Sr2Cd2SbAs2 [C2/m] | r²SCAN+rVV10 | formation energy -0.89 eV per atom
NaZnAs [P4/nmm] | revPBE | formation energy -0.42 eV per atom
CuBr2 [P2_1/c] | r²SCAN+rVV10 | formation energy -0.40 eV per atom; vs lab value: CuBr2 (C2/m): formation enthalpy = -34 kcal/mol, or -0.491 eV/atom (298 K)
ZnPdF6 [R-3] | r²SCAN+rVV10 | formation energy -1.93 eV per atom
InOOH-type ScO(OH) | r²SCAN+rVV10 | formation energy -2.85 eV per atom; vs lab value: ScO(OH) (orthorhombic): formation enthalpy = -1093.3 kJ/mol (298 K)
LiZnSi [P63/mmc] | r2SCAN | formation energy -0.10 eV per atom
MgInSb [F-43m] | r2SCAN | formation energy -0.15 eV per atom
NiF3 [C2/m] | r²SCAN+U | formation energy -1.82 eV per atom
Th2AlH4 [I4/mcm] | r²SCAN+rVV10 | formation energy -0.52 eV per atom
KCuFeF6 [P2_1/c] | r2SCAN | formation energy -2.49 eV per atom
TiHfCN [P4/mmm] | LDA | formation energy -1.60 eV per atom
CsRu2P2 [I4/mmm] | r²SCAN+rVV10 | formation energy -0.73 eV per atom
Tl2Sr2U3O12 [R-3m] | r2SCAN | formation energy -3.00 eV per atom
NH4GaHBr3 [P213] | HSE06+D3 | formation energy -0.61 eV per atom
Ta2FePtSn2 [P-4m2] | r2SCAN | formation energy -0.30 eV per atom
WFeCo2H [P4/mmm] | r2SCAN | formation energy 0.19 eV per atom